* ErCu4Ag (F-43m): r²SCAN vibrational free energy F_vib at T = 50 K 26 meV atom⁻¹, vibrational free energy F_vib at T = 100 K 22 meV atom⁻¹, vibrational free energy F_vib at T = 200 K 0.0 meV atom⁻¹, vibrational free energy F_vib at T = 298 K -33 meV atom⁻¹, vibrational free energy F_vib at T = 600 K -177 meV atom⁻¹, vibrational free energy F_vib at T = 1000 K -427 meV atom⁻¹
* Cd3BeO4 (Pmn21): r²SCAN vibrational free energy F_vib at T = 50 K 62 meV atom⁻¹, vibrational free energy F_vib at T = 100 K 59 meV atom⁻¹, vibrational free energy F_vib at T = 200 K 46 meV atom⁻¹, vibrational free energy F_vib at T = 298 K 25 meV atom⁻¹, vibrational free energy F_vib at T = 600 K -74 meV atom⁻¹, vibrational free energy F_vib at T = 1000 K -261 meV atom⁻¹